Calculated properties

formula  space group  theory  S_298.15 [J/(mol K)]  expt.
Ta2Sn  I4/mmm  r²SCAN  110.97  -
Ti2S  P-3m1  PET-OMAD-S (machine-learned potential)  68.46  -
K3Sb  P63/mmc  PET-OMAD-S (machine-learned potential)  205.40  -
CaMg2As2  P-3m1  PBEsol  153.95  -
MgSO4  I4_1/amd  r²SCAN  90.66  MgSO4 (phase not stated): standard entropy = 95.4 J/(mol K) (298 K)
V2Ru  I4/mmm  r²SCAN  75.24  -
SnSiGe2  P-4m2  PET-OMAD-S (machine-learned potential)  134.96  -
Sr2NF  R-3m  PET-OMAD-S (machine-learned potential)  122.60  -
BiSeO  I4/mmm  PBEsol  105.48  -
AgCu2Ga  P-6m2  r²SCAN  155.04  -
HgMgS2  P3m1  PET-OMAD-S (machine-learned potential)  142.48  -
ScAlN2  R3m  PET-OMAD-S (machine-learned potential)  53.88  -